First-principles data

r2SCAN run on monoclinic Mg3Rh4B2 (space group P2/m, no. 10) finished: E_hull = 23 meV per atom, cohesive energy per atom = 4.93 eV per atom, density of states at the Fermi energy = 0.30 per eV per atom, bare electronic specific heat coefficient γ = 6.48 mJ/(mol K²), D_calc = 7.19 g/cm^3
r2SCAN run on amorphous Ni–P (76 at.% Ni and 24 at.% P) (remark: a learned potential made the glass) finished: S_vib at T = 300 K = 3.40 k_B per atom, zero point energy EZP = 41.1 meV per atom
PBEsol+DMFT run on tetragonal Nb4O5 (space group P42/nmc, no. 137), -1.6% biaxial strain in the (110) plane finished: linear specific heat coefficient γ = 4.401 mJ/(mol K²)
r2SCAN run on hexagonal TiTa3B8 (space group P6/mmm, no. 191) finished: E_hull = 39 meV per atom, cohesive energy per atom = 7.31 eV per atom, density of states at the Fermi energy = 0.25 per eV per atom, bare electronic specific heat coefficient γ = 7.2 mJ/(mol K²), D_calc = 10.46 g/cm^3, formation energy per atom including spin-orbit coupling = -0.800 eV per atom